Calculations on Rb6Be8O11 in P-1 with r²SCAN yield an average Rb Bader charge of 0.84 e, an average Be Bader charge of 1.74 e and an average O Bader charge of -1.72 e.